Simulation summary

Compound; Symmetry; Functional; Magnetization M [μ_B/atom]
Co1 Ge1 La1; P4/nmm; HSE06; 0.62
Gd1 K1 Po2; P6₃/mmc; PBEsol; 1.75
Bi1 Sc2 Sn3; I4₁/amd; r2SCAN; 0.00
TlCrF6; R-3; HISS; 0.38
Bi12TiO20; I23; r2SCANh; 0.00
Ag3TaSe4; P-43m; r2SCAN+rVV10; 0.00
Au1 Mn1 O6 Pa1; P4₂nm; r2SCAN+U; 0.00
Cr1 Fe4; Fmmm; r2SCAN; 1.88
Gd1 Li1 S3 Yb1; C2/m; r2SCAN; 0.00
FeI2; C2/m; r2SCAN+U+rVV10; 0.00
Ba3FeO5; Pnma; r2SCAN+U; 0.00
Pd4PtNi5; C2/m; PBEsol; 0.53